Within r²SCAN+rVV10, Bi6TeO12 (R-3) (at 600 K) is found to have an a-axis lattice thermal conductivity of 1.2 W m⁻¹ K⁻¹, a lattice contribution to the b-axis thermal conductivity of 1.2 W m⁻¹ K⁻¹ and a phonon thermal conductivity parallel to c of 2.0 W m⁻¹ K⁻¹. Ce2 Co1 Ru3 (No. 166) was studied in r²SCAN, where its density of states at the Fermi level equals 1.07 per eV per atom. RuAu2Zn5 (I4/mmm) was studied in r²SCAN, where its CIE 1976 lightness equals 75, its redness (a*) equals 2, its CIE b* equals -2 and its chroma C* equals 2. Holes in Cu4Mo5O17 (P-1) was studied in r²SCAN with spin–orbit coupling (remark: The undoped crystal's own electrons and holes change the coefficient by 10 μV/K or more up to 10¹⁸ per cm³ at 600 K and up to 10²⁰ at 900 K, and the second set's often at heavier doping and lower temperature too. Those values, of which some even have their sign reversed, hang on the gap, and on giving electrons and holes the same relaxation time. r2SCAN usually makes a gap too narrow. HSE06 gives these bands a gap of 1.66 eV; The holes are so heavy that they may hop rather than move in bands, which the calculation assumes), where its Seebeck coefficient at room temperature and a carrier concentration of 1e+18 cm⁻³ equals 667 μV K⁻¹, its Seebeck coefficient at room temperature and a carrier concentration of 1e+19 cm⁻³ equals 469 μV K⁻¹, its Seebeck coefficient at room temperature and a carrier concentration of 1e+20 cm⁻³ equals 272 μV K⁻¹ and its Seebeck coefficient at room temperature and a carrier concentration of 1e+21 cm⁻³ equals 91 μV K⁻¹. Within r²SCAN, Ag1 O1 Te1 Y1 (No. 129) is found to have a net magnetization of 0.0 μ_B/atom. 151Eu Mössbauer spectroscopy of Ca1 Eu3 O12 V4 (No. 6) was studied in r²SCAN, where its site-averaged isomer shift δ_IS (rel. to EuF3) equals -6.7 mm/s. Cd1 Cu2 Ge1 S1 Se3 (No. 8) was studied in r²SCAN with spin–orbit coupling (remark: The undoped crystal's own electrons and holes change the coefficient by 10 μV/K or more up to 10¹⁹ per cm³ at 600 K and up to 10²⁰ at 900 K, and the second set's often at heavier doping and lower temperature too. Those values, of which some even have their sign reversed, hang on the gap, and on giving electrons and holes the same relaxation time. r2SCAN usually makes a gap too narrow. HSE06 gives these bands a gap of 0.97 eV), where its intrinsic electrical conductivity divided by the relaxation time at room temperature equals 0.0062 ×10¹⁸ per Ω m s, its intrinsic electrical conductivity divided by the relaxation time at 600 K equals 0.26 ×10¹⁸ per Ω m s and its intrinsic electrical conductivity divided by the relaxation time at 900 K equals 1.1 ×10¹⁸ per Ω m s. Within r²SCAN+rVV10 and r²SCAN, As4 Se8 Si1 (No. 216) (remark: signs depend on the cell's orientation) is found to have a piezoelectric charge coefficient d14 of -26.1 pC/N. Within r²SCAN, rock-salt YSb (Fm-3m) is found to have a net magnetization of 0.0 μ_B/atom. Within PET-MAD-S 1.6 (machine-learned potential), CaTaN2 (R-3m) is found to have a polycrystalline shear modulus in the Voigt-Reuss-Hill approximation of 141.3 GPa, a Young's modulus E in the Hill approximation of 345.8 GPa, an elastic stiffness coefficient c11 of 424.7 GPa, an elastic stiffness coefficient c12 of 121.8 GPa, an elastic stiffness coefficient c13 of 100.0 GPa and an elastic stiffness coefficient c33 of 384.9 GPa. Within r²SCAN, the (001) face of wolframite-type scandium niobate (No. 13) (O-terminated, with O and ScNb beneath) is found to have a surface relaxation Δz of the outer O atoms (relative to the slab center, outward positive) of -0.13 Å. Within r²SCAN+rVV10, Ag1 La1 Se2 Sr1 Te1 (No. 63) is found to have an EFG tensor eigenvalue V_zz for Se of 12.1 ×10²¹ V/m² and an asymmetry parameter of the electric field gradient at Se of 0.14.